DFT results

Calculations on SiC7 (space group Cm, monoclinic) with r2SCAN yield a cell volume V (16 atoms) of 109.9 Å³.
With PBEsol, we obtain for CuAl (space group P213, cubic) a volume of the conventional unit cell (Z = 4) of 106.6 Å³.
With r2SCAN+rVV10, we obtain for SbBO3 (space group P21/c, monoclinic) a volume of the conventional unit cell of 260.6 Å³ and a number of atoms in the cell of 20.
Calculations on VW4Mo3 (space group Immm, orthorhombic) with r2SCAN yield a unit cell volume (Z = 2) of 247.4 Å³.